Calculated properties

SrGeP₂S₆ (P2₁) by HSE → theoretical minimum direct band gap 3.19 eV
ZnSbAsO₆ (P312) by HSE → theoretical minimum direct band gap 4.10 eV, theoretical density 6.10 g cm⁻³